Computed values

| crystal | system | functional | remark | mixing energy relative to isostructural MoTe<sub>2</sub> and WTe<sub>2</sub> sheets [meV atom⁻¹] |
|---|---|---|---|---|
| ordered Mo<sub>0.25</sub>W<sub>0.75</sub>Te<sub>2</sub> | ultrathin sheet | Stillinger-Weber (force field) | doubtful: the cell and its end members may not have kept one structure | 0.001 |